Simulation summary

MgSb2Sr2 [Cmc2_1, No. 36], mobile holes (h⁺) by r²SCAN with spin–orbit coupling (remark: The undoped crystal's own electrons and holes change the coefficient by 10 μV/K or more up to 10¹⁸ per cm³ at 900 K, and the second set's often at heavier doping and lower temperature too. Those values hang on the gap, and on giving electrons and holes the same relaxation time. r2SCAN usually makes a gap too narrow. HSE06 gives these bands a gap of 1.17 eV) => Seebeck coefficient at 900 K and a carrier concentration of 1e+18 cm⁻³ 596 μV/K, Seebeck coefficient at 900 K and a carrier concentration of 1e+19 cm⁻³ 424 μV/K, Seebeck coefficient at 900 K and a carrier concentration of 1e+20 cm⁻³ 233 μV/K, Seebeck coefficient at 900 K and a carrier concentration of 1e+21 cm⁻³ 80 μV/K
Sr4PdTi3O12 [P-1], holes by r²SCAN with spin–orbit coupling (remark: The undoped crystal's own electrons and holes change the coefficient by 10 μV/K or more up to 10¹⁹ per cm³ at 900 K, and the second set's often at heavier doping and lower temperature too. Those values hang on the gap, and on giving electrons and holes the same relaxation time. r2SCAN usually makes a gap too narrow) => Seebeck coefficient at 900 K and a carrier concentration of 1e+18 cm⁻³ 135 μV/K, Seebeck coefficient at 900 K and a carrier concentration of 1e+19 cm⁻³ 638 μV/K, Seebeck coefficient at 900 K and a carrier concentration of 1e+20 cm⁻³ 454 μV/K, Seebeck coefficient at 900 K and a carrier concentration of 1e+21 cm⁻³ 257 μV/K
Li3NaSi6 [Pnma, No. 62], CB electrons by r²SCAN with spin–orbit coupling (remark: The undoped crystal's own electrons and holes change the coefficient by 10 μV/K or more up to 10¹⁸ per cm³ at 300 K, up to 10¹⁹ at 600 K and up to 10²⁰ at 900 K, and the second set's often at heavier doping and lower temperature too. Those values, of which some even have their sign reversed, hang on the gap, and on giving electrons and holes the same relaxation time. r2SCAN usually makes a gap too narrow. HSE06 gives these bands a gap of 0.47 eV) => Seebeck coefficient at 900 K and a carrier concentration of 1e+20 cm⁻³ -242 μV/K, Seebeck coefficient at 900 K and a carrier concentration of 1e+21 cm⁻³ -129 μV/K
half-Heusler GeInLi [F-43m, No. 216], CB electrons by r²SCAN with spin–orbit coupling (remark: The undoped crystal's own electrons and holes change the coefficient by 10 μV/K or more up to 10¹⁹ per cm³ at 600 K and up to 10²⁰ at 900 K, and the second set's often at heavier doping and lower temperature too. Those values hang on the gap, and on giving electrons and holes the same relaxation time. r2SCAN can close a real gap) => Seebeck coefficient at 900 K and a carrier concentration of 1e+18 cm⁻³ -68 μV/K, Seebeck coefficient at 900 K and a carrier concentration of 1e+19 cm⁻³ -132 μV/K, Seebeck coefficient at 900 K and a carrier concentration of 1e+20 cm⁻³ -235 μV/K, Seebeck coefficient at 900 K and a carrier concentration of 1e+21 cm⁻³ -110 μV/K
AlO6WY [P-31c, No. 163], mobile holes (h⁺) by HSE06 with spin–orbit coupling => Seebeck coefficient at 900 K and a carrier concentration of 1e+18 cm⁻³ 855 μV/K, Seebeck coefficient at 900 K and a carrier concentration of 1e+19 cm⁻³ 657 μV/K, Seebeck coefficient at 900 K and a carrier concentration of 1e+20 cm⁻³ 459 μV/K, Seebeck coefficient at 900 K and a carrier concentration of 1e+21 cm⁻³ 262 μV/K
La2OTe2 [Ibam, No. 72], CB electrons by r²SCAN with spin–orbit coupling (remark: The undoped crystal's own electrons and holes change the coefficient by 10 μV/K or more up to 10¹⁸ per cm³ at 600 K and up to 10¹⁹ at 900 K, and the second set's often at heavier doping and lower temperature too. Those values hang on the gap, and on giving electrons and holes the same relaxation time. r2SCAN usually makes a gap too narrow. HSE06 gives these bands a gap of 0.59 eV) => Seebeck coefficient at 900 K and a carrier concentration of 1e+18 cm⁻³ -95 μV/K, Seebeck coefficient at 900 K and a carrier concentration of 1e+19 cm⁻³ -252 μV/K, Seebeck coefficient at 900 K and a carrier concentration of 1e+20 cm⁻³ -151 μV/K
tetragonal silver tantalate, CB electrons by HSE06 with spin–orbit coupling => Seebeck coefficient at 900 K and a carrier concentration of 1e+18 cm⁻³ -711 μV/K, Seebeck coefficient at 900 K and a carrier concentration of 1e+19 cm⁻³ -513 μV/K, Seebeck coefficient at 900 K and a carrier concentration of 1e+20 cm⁻³ -317 μV/K, Seebeck coefficient at 900 K and a carrier concentration of 1e+21 cm⁻³ -136 μV/K
GeHg2P4Si [I-4, No. 82], CB electrons by r²SCAN with spin–orbit coupling => Seebeck coefficient at 900 K and a carrier concentration of 1e+18 cm⁻³ -525 μV/K, Seebeck coefficient at 900 K and a carrier concentration of 1e+19 cm⁻³ -338 μV/K, Seebeck coefficient at 900 K and a carrier concentration of 1e+20 cm⁻³ -176 μV/K, Seebeck coefficient at 900 K and a carrier concentration of 1e+21 cm⁻³ -86 μV/K
As2Ba5OS [Cmc2_1, No. 36], CB electrons by r²SCAN with spin–orbit coupling (remark: The undoped crystal's own electrons and holes change the coefficient by 10 μV/K or more up to 10¹⁸ per cm³ at 900 K, and the second set's often at heavier doping and lower temperature too. Those values hang on the gap, and on giving electrons and holes the same relaxation time. r2SCAN usually makes a gap too narrow. HSE06 gives these bands a gap of 1.12 eV) => Seebeck coefficient at 900 K and a carrier concentration of 1e+18 cm⁻³ -453 μV/K, Seebeck coefficient at 900 K and a carrier concentration of 1e+19 cm⁻³ -360 μV/K, Seebeck coefficient at 900 K and a carrier concentration of 1e+20 cm⁻³ -174 μV/K
rocksaline MgMoN2, CB electrons by HSE06 with spin–orbit coupling => Seebeck coefficient at 900 K and a carrier concentration of 1e+18 cm⁻³ -692 μV/K, Seebeck coefficient at 900 K and a carrier concentration of 1e+19 cm⁻³ -499 μV/K, Seebeck coefficient at 900 K and a carrier concentration of 1e+20 cm⁻³ -302 μV/K, Seebeck coefficient at 900 K and a carrier concentration of 1e+21 cm⁻³ -116 μV/K
Sr2Pt3O8 [C2/m], holes by HSE06 with spin–orbit coupling => Seebeck coefficient at 900 K and a carrier concentration of 1e+18 cm⁻³ 777 μV/K, Seebeck coefficient at 900 K and a carrier concentration of 1e+19 cm⁻³ 578 μV/K, Seebeck coefficient at 900 K and a carrier concentration of 1e+20 cm⁻³ 380 μV/K, Seebeck coefficient at 900 K and a carrier concentration of 1e+21 cm⁻³ 182 μV/K
Ba3O4Sr [Cmmm, No. 65], mobile holes (h⁺) by r²SCAN with spin–orbit coupling => Seebeck coefficient at 900 K and a carrier concentration of 1e+18 cm⁻³ 790 μV/K, Seebeck coefficient at 900 K and a carrier concentration of 1e+19 cm⁻³ 592 μV/K, Seebeck coefficient at 900 K and a carrier concentration of 1e+20 cm⁻³ 396 μV/K, Seebeck coefficient at 900 K and a carrier concentration of 1e+21 cm⁻³ 217 μV/K
modified spinel magnesium orthosilicate, CB electrons by HSE06 with spin–orbit coupling => Seebeck coefficient at 900 K and a carrier concentration of 1e+18 cm⁻³ -519 μV/K, Seebeck coefficient at 900 K and a carrier concentration of 1e+19 cm⁻³ -322 μV/K, Seebeck coefficient at 900 K and a carrier concentration of 1e+20 cm⁻³ -143 μV/K
AlO24P6Ta3 [R3, No. 146], mobile holes (h⁺) by HSE06 with spin–orbit coupling (remark: The holes are so heavy that they may hop rather than move in bands, which the calculation assumes) => Seebeck coefficient at 900 K and a carrier concentration of 1e+18 cm⁻³ 814 μV/K, Seebeck coefficient at 900 K and a carrier concentration of 1e+19 cm⁻³ 616 μV/K, Seebeck coefficient at 900 K and a carrier concentration of 1e+20 cm⁻³ 417 μV/K, Seebeck coefficient at 900 K and a carrier concentration of 1e+21 cm⁻³ 218 μV/K
AuS (gold monosulfide) [C2/m, No. 12], mobile holes (h⁺) by HSE06 with spin–orbit coupling => Seebeck coefficient at 900 K and a carrier concentration of 1e+18 cm⁻³ 515 μV/K, Seebeck coefficient at 900 K and a carrier concentration of 1e+19 cm⁻³ 484 μV/K, Seebeck coefficient at 900 K and a carrier concentration of 1e+20 cm⁻³ 294 μV/K, Seebeck coefficient at 900 K and a carrier concentration of 1e+21 cm⁻³ 135 μV/K
PdO2 (palladium dioxide) [Pnnm, No. 58], mobile holes (h⁺) by r²SCAN with spin–orbit coupling (remark: The undoped crystal's own electrons and holes change the coefficient by 10 μV/K or more up to 10²⁰ per cm³ at 600 K and up to 10²¹ at 900 K, and the second set's often at heavier doping and lower temperature too. Those values, of which some even have their sign reversed, hang on the gap, and on giving electrons and holes the same relaxation time. r2SCAN usually makes a gap too narrow. HSE06 gives these bands a gap of 1.41 eV) => Seebeck coefficient at 900 K and a carrier concentration of 1e+18 cm⁻³ -79 μV/K, Seebeck coefficient at 900 K and a carrier concentration of 1e+19 cm⁻³ -61 μV/K, Seebeck coefficient at 900 K and a carrier concentration of 1e+20 cm⁻³ 113 μV/K, Seebeck coefficient at 900 K and a carrier concentration of 1e+21 cm⁻³ 296 μV/K
alpha-calcium borohydride [Fddd, No. 70], CB electrons by r²SCAN with spin–orbit coupling => Seebeck coefficient at 900 K and a carrier concentration of 1e+18 cm⁻³ -593 μV/K, Seebeck coefficient at 900 K and a carrier concentration of 1e+19 cm⁻³ -395 μV/K, Seebeck coefficient at 900 K and a carrier concentration of 1e+20 cm⁻³ -206 μV/K, Seebeck coefficient at 900 K and a carrier concentration of 1e+21 cm⁻³ -70 μV/K
InO6Sr2Ta [Fm-3m, No. 225], mobile holes (h⁺) by r²SCAN with spin–orbit coupling => Seebeck coefficient at 900 K and a carrier concentration of 1e+18 cm⁻³ 864 μV/K, Seebeck coefficient at 900 K and a carrier concentration of 1e+19 cm⁻³ 666 μV/K, Seebeck coefficient at 900 K and a carrier concentration of 1e+20 cm⁻³ 468 μV/K, Seebeck coefficient at 900 K and a carrier concentration of 1e+21 cm⁻³ 271 μV/K
H9InN2O8P2 [Fdd2, No. 43], CB electrons by HSE06 with spin–orbit coupling => Seebeck coefficient at 900 K and a carrier concentration of 1e+18 cm⁻³ -537 μV/K, Seebeck coefficient at 900 K and a carrier concentration of 1e+19 cm⁻³ -340 μV/K, Seebeck coefficient at 900 K and a carrier concentration of 1e+20 cm⁻³ -158 μV/K
P2S6Sr2 [P2_1/c, No. 14], CB electrons by HSE06 with spin–orbit coupling => Seebeck coefficient at 900 K and a carrier concentration of 1e+18 cm⁻³ -743 μV/K, Seebeck coefficient at 900 K and a carrier concentration of 1e+19 cm⁻³ -545 μV/K, Seebeck coefficient at 900 K and a carrier concentration of 1e+20 cm⁻³ -348 μV/K, Seebeck coefficient at 900 K and a carrier concentration of 1e+21 cm⁻³ -159 μV/K
CdPt2Zn [P4/mmm, No. 123], CB electrons by r²SCAN with spin–orbit coupling (remark: The undoped crystal's own electrons and holes change the coefficient by 10 μV/K or more up to 10²¹ per cm³ at 300 K, up to 10²¹ at 600 K and up to 10²¹ at 900 K, and the second set's often at heavier doping and lower temperature too. Those values hang on the overlap, and on giving electrons and holes the same relaxation time) => Seebeck coefficient at 900 K and a carrier concentration of 1e+18 cm⁻³ 0 μV/K, Seebeck coefficient at 900 K and a carrier concentration of 1e+19 cm⁻³ 0 μV/K, Seebeck coefficient at 900 K and a carrier concentration of 1e+20 cm⁻³ 0 μV/K, Seebeck coefficient at 900 K and a carrier concentration of 1e+21 cm⁻³ -1 μV/K
B2KO6Sb [Cc, No. 9], CB electrons by r²SCAN with spin–orbit coupling => Seebeck coefficient at 900 K and a carrier concentration of 1e+18 cm⁻³ -584 μV/K, Seebeck coefficient at 900 K and a carrier concentration of 1e+19 cm⁻³ -386 μV/K, Seebeck coefficient at 900 K and a carrier concentration of 1e+20 cm⁻³ -198 μV/K, Seebeck coefficient at 900 K and a carrier concentration of 1e+21 cm⁻³ -66 μV/K
MgTlY [P-62m, No. 189], CB electrons by r²SCAN with spin–orbit coupling (remark: The undoped crystal's own electrons and holes change the coefficient by 10 μV/K or more up to 10²⁰ per cm³ at 300 K, up to 10²¹ at 600 K and up to 10²¹ at 900 K, and the second set's often at heavier doping and lower temperature too. Those values hang on the overlap, and on giving electrons and holes the same relaxation time. r2SCAN can close a real gap. HSE06 gives these bands no gap) => Seebeck coefficient at 900 K and a carrier concentration of 1e+18 cm⁻³ -27 μV/K, Seebeck coefficient at 900 K and a carrier concentration of 1e+19 cm⁻³ -27 μV/K, Seebeck coefficient at 900 K and a carrier concentration of 1e+20 cm⁻³ -36 μV/K, Seebeck coefficient at 900 K and a carrier concentration of 1e+21 cm⁻³ -71 μV/K
AgAsO5Ti [C2/c, No. 15], CB electrons by HSE06 with spin–orbit coupling => Seebeck coefficient at 900 K and a carrier concentration of 1e+18 cm⁻³ -744 μV/K, Seebeck coefficient at 900 K and a carrier concentration of 1e+19 cm⁻³ -546 μV/K, Seebeck coefficient at 900 K and a carrier concentration of 1e+20 cm⁻³ -350 μV/K, Seebeck coefficient at 900 K and a carrier concentration of 1e+21 cm⁻³ -172 μV/K
TbS2 [P21/c], holes by HSE06 => Seebeck coefficient at 900 K and a carrier concentration of 1e+18 cm⁻³ 657 μV/K, Seebeck coefficient at 900 K and a carrier concentration of 1e+19 cm⁻³ 477 μV/K, Seebeck coefficient at 900 K and a carrier concentration of 1e+20 cm⁻³ 279 μV/K, Seebeck coefficient at 900 K and a carrier concentration of 1e+21 cm⁻³ 88 μV/K
Sr2NdTaO6 [P21/c], electrons by r²SCAN with spin–orbit coupling => Seebeck coefficient at 900 K and a carrier concentration of 1e+18 cm⁻³ -714 μV/K, Seebeck coefficient at 900 K and a carrier concentration of 1e+19 cm⁻³ -517 μV/K, Seebeck coefficient at 900 K and a carrier concentration of 1e+20 cm⁻³ -328 μV/K, Seebeck coefficient at 900 K and a carrier concentration of 1e+21 cm⁻³ -166 μV/K
Cu2MoO4 [Fddd, No. 70], mobile holes (h⁺) by HSE06 with spin–orbit coupling => Seebeck coefficient at 900 K and a carrier concentration of 1e+18 cm⁻³ 682 μV/K, Seebeck coefficient at 900 K and a carrier concentration of 1e+19 cm⁻³ 484 μV/K, Seebeck coefficient at 900 K and a carrier concentration of 1e+20 cm⁻³ 289 μV/K, Seebeck coefficient at 900 K and a carrier concentration of 1e+21 cm⁻³ 114 μV/K
BaBiNO5 [Cm, No. 8], CB electrons by HSE06 with spin–orbit coupling => Seebeck coefficient at 900 K and a carrier concentration of 1e+18 cm⁻³ -736 μV/K, Seebeck coefficient at 900 K and a carrier concentration of 1e+19 cm⁻³ -537 μV/K, Seebeck coefficient at 900 K and a carrier concentration of 1e+20 cm⁻³ -339 μV/K, Seebeck coefficient at 900 K and a carrier concentration of 1e+21 cm⁻³ -140 μV/K
Ag3PSe4 [Pmn21], holes by HSE06 with spin–orbit coupling => Seebeck coefficient at 900 K and a carrier concentration of 1e+18 cm⁻³ 732 μV/K, Seebeck coefficient at 900 K and a carrier concentration of 1e+19 cm⁻³ 535 μV/K, Seebeck coefficient at 900 K and a carrier concentration of 1e+20 cm⁻³ 338 μV/K, Seebeck coefficient at 900 K and a carrier concentration of 1e+21 cm⁻³ 144 μV/K
NaInCr2O8·2H2O [C2/m, No. 12], mobile holes (h⁺) by HSE06 with spin–orbit coupling => Seebeck coefficient at 900 K and a carrier concentration of 1e+18 cm⁻³ 837 μV/K, Seebeck coefficient at 900 K and a carrier concentration of 1e+19 cm⁻³ 639 μV/K, Seebeck coefficient at 900 K and a carrier concentration of 1e+20 cm⁻³ 441 μV/K, Seebeck coefficient at 900 K and a carrier concentration of 1e+21 cm⁻³ 246 μV/K
Ba2BiS5Sb [Cmc2_1, No. 36], mobile holes (h⁺) by HSE06 with spin–orbit coupling => Seebeck coefficient at 900 K and a carrier concentration of 1e+18 cm⁻³ 36 μV/K, Seebeck coefficient at 900 K and a carrier concentration of 1e+19 cm⁻³ 75 μV/K, Seebeck coefficient at 900 K and a carrier concentration of 1e+20 cm⁻³ 188 μV/K, Seebeck coefficient at 900 K and a carrier concentration of 1e+21 cm⁻³ 33 μV/K
InSe2 [C2/m, No. 12], mobile holes (h⁺) by r²SCAN with spin–orbit coupling (remark: The undoped crystal's own electrons and holes change the coefficient by 10 μV/K or more up to 10¹⁸ per cm³ at 600 K and up to 10¹⁹ at 900 K, and the second set's often at heavier doping and lower temperature too. Those values, of which some even have their sign reversed, hang on the gap, and on giving electrons and holes the same relaxation time. r2SCAN usually makes a gap too narrow. HSE06 gives these bands a gap of 0.87 eV) => Seebeck coefficient at 900 K and a carrier concentration of 1e+18 cm⁻³ -36 μV/K, Seebeck coefficient at 900 K and a carrier concentration of 1e+19 cm⁻³ 342 μV/K, Seebeck coefficient at 900 K and a carrier concentration of 1e+20 cm⁻³ 279 μV/K, Seebeck coefficient at 900 K and a carrier concentration of 1e+21 cm⁻³ 116 μV/K